Simulation summary

formula, space group, system, theory, surface ionization energy [eV]
Cs2MgHg2S4, Ibam, (010) surface, r2SCAN+rVV10, 5.2